Simulation summary

| Formula | Space group | Case | Functional | Result |
|---|---|---|---|---|
| C8H10INO | P-1 | - | r²SCAN+D3(BJ)-ATM | ΔH$_f$ -0.3 eV atom⁻¹ |
| Ba$_2$Pd$_2$In$_3$ | C2/m | - | DFT-r2SCAN | elastic stiffness constant C$_{11}$ 67.3 GPa; elastic stiffness constant C$_{12}$ 39.3 GPa; elastic stiffness constant C$_{13}$ 27.6 GPa; elastic stiffness constant C$_{22}$ 80.1 GPa; elastic stiffness constant C$_{23}$ 49.7 GPa; elastic stiffness constant C$_{33}$ 78.8 GPa |
| Ni$_4$CdSb | C2/m | - | PBEsol+DMFT | largest long-lived d-shell local moment in the paramagnetic state 0.122 Bohr magnetons; max. instantaneous d moment 0.949 Bohr magnetons; effective mass enhancement 1.534 |
| Mg$_3$NF$_3$ | Pm-3m | - | DFT-r2SCAN | Frohlich constant for electrons 2.28; binding energy of the electron polaron 171 meV; polaron effective mass m*$_p$ (electron) 0.64 m_e; Fröhlich coupling constant α for holes 4.67; E$_{bind}$ of the hole polaron 364 meV; hole polaron effective mass 7.2 m_e |
| Sc$_2$AgIn | P4/mmm | - | DFT-r2SCAN | unscreened plasma energy of the conduction electrons 4.02 eV; minimum unscreened plasma energy over polarizations 3.94 eV; lowest plasmon frequency 11.99 eV; solar absorptance at zero transmittance 50 %; T$_{vis}$ of a 10 nm film 34 %; hyperbolic bandwidth 0.00 eV |
| SI2O6 | C2/c | O vacancy, site 8f at 0.22 0.49 0.14 | r²SCAN+rVV10 with HSE06 band edges | ε(0/1−) − E$_v$ 2.10 eV; E$_c$ − ε(0/1−) 0.98 eV; ε(1−/2−) − E$_v$ 2.57 eV; E$_c$ − ε(1−/2−) 0.51 eV |
| trirutile-type LiFe$_2$F$_6$ | - | - | r²SCAN+U | hull distance 14 meV atom⁻¹; density 3.89 g/cm^3 |
| Hf$_2$Zr$_2$S$_5$Te$_3$ | Pm | two-dimensional (2D) nanosheet, 2 layers thick | r²SCAN+D3(BJ)-ATM | cleaving energy 0.3 J/m² |